Q: What does r2SCAN give for Ta2Nb3 [C2/m]?
A: The maximum ρλ over the transport axes is 6.45 ×10⁻¹⁶ Ω m².